Q: What does BEEF-vdW give for Al3InSTe5 (Cm)?
A: The volume of the unit cell is 652.5 Å³ and the number of atoms in the cell is 20.

Task: estimate the PET-OMat-S (machine-learned potential) result for SrScS2 (P4/mmm).
Answer: volume of the unit cell 90.24 Å³ and number of atoms in the cell 4

Task: estimate the r²SCAN result for Ti2As (I4/mmm).
Answer: volume of the unit cell (12 atoms) 190.8 Å³

Q: What does Stillinger-Weber (force field) give for CdZn2SSe2 (Cm)?
A: The volume of the unit cell (Z = 2) is 280.3 Å³.

Task: estimate the PET-OMAD-S (machine-learned potential) result for Mg3CdTe4 (P-4m2).
Answer: volume of the unit cell 268.4 Å³, number of formula units Z 1 and volume per atom 33.55 Å³

Q: What does r²SCAN+rVV10 give for Ta7BS2 (I4/mmm)?
A: The volume of the unit cell is 331.0 Å³ and the number of atoms in the cell is 20.

Task: estimate the SevenNet-l3i5 (machine-learned potential) result for Al4InPtY (P4/mmm).
Answer: volume of the unit cell 135.4 Å³ and number of atoms in the cell 7

Task: estimate the AM05 result for Hf2LiCl6 (P-31m).
Answer: volume of the unit cell (9 atoms) 195.1 Å³ and volume per atom 21.68 Å³